Simulation summary

Sb<sub>4</sub>S<sub>2</sub>Te<sub>3</sub>Se [Pm] / r²SCAN+D3(BJ) / volume of the unit cell 289.9 Å³ / number of formula units Z 1
SnCd<sub>2</sub>F<sub>6</sub> [I4/mmm] / SevenNet-l3i5 (machine-learned potential) / unit cell volume 264.4 Å³ / number of formula units Z 2
In6AsSb5 [P3m1] / GGA-PBEsol / conventional cell volume 402.9 Å³ / number of atoms in the cell 12 / volume per atom 33.58 Å³
Al<sub>2</sub>BN<sub>3</sub> [P3m1] / LAK / cell volume (12 atoms) 108.8 Å³ / volume per atom 9.066 Å³
CuCrO(PO<sub>4</sub>) [C2/c] / r²SCAN / unit cell volume (32 atoms) 345.3 Å³ / volume per atom 10.79 Å³
Zn3WN4 [Pmn21] / r²SCAN / volume of the unit cell (Z = 2) 194.9 Å³
Ta3Rh [Fm-3m] / vdW-DF-cx / conventional cell volume 263.9 Å³ / number of formula units Z 4 / volume per atom 16.50 Å³
Rb<sub>2</sub>TaNbO<sub>6</sub> [I4mm] / SevenNet-l3i5+D3(BJ) (machine-learned potential) / conventional cell volume 333.4 Å³ / number of formula units Z 2
Pd<sub>4</sub>CuIn [P3m1] / GGA-PBEsol / unit cell volume 90.94 Å³ / number of formula units Z 1
GaAlP2 [P-4m2] / PET-MAD-S 1.6 (machine-learned potential) / cell volume (4 atoms) 81.56 Å³ / volume per atom 20.39 Å³
V<sub>2</sub>Fe<sub>7</sub> [P-3m1] / r²SCAN / conventional cell volume 107.9 Å³ / number of atoms in the cell 9
BaZrSnO<sub>5</sub> [Imm2] / r²SCAN / conventional cell volume 2267 Å³ / number of atoms in the cell 160